DFT results

We ran r2SCAN meta-GGA on NaPuAsO (space group P4/nmm) and found that its total magnetic moment is 4.03 μB per formula unit.
When WPd72Si23 (space group P1) is calculated with r2SCAN meta-GGA, the net moment is 0.00 μB/formula unit.
We ran r²SCAN+rVV10 on AgI2Cl (space group Cmc21) and found that its magnetic moment is 0.00 μB/formula unit.
We ran RPBE on CaMn2SbBi (space group P3m1) and found that its total magnetic moment is 0.01 μB per formula unit.
When Fe3CoB2 (space group Fmm2) is calculated with DFT-LDA, the magnetic moment is 6.88 μB per formula unit.
When BaIrPbO6 (space group P312) is calculated with HSE06 hybrid DFT (remark: another spin order may be lower), the magnetic moment is 3.00 μB/formula unit.
We ran HSE06 hybrid DFT on Rb2CoF6 (space group Fm-3m) (remark: doubtful: the run may have ended in a false, metastable or unconverged electronic or spin state) and found that its total magnetic moment is 1.00 μB per formula unit.
When NaErTe2 (space group R-3m) is calculated with r²SCAN+rVV10 (remark: 4f moments left out), the magnetic moment is 0.00 μB per formula unit.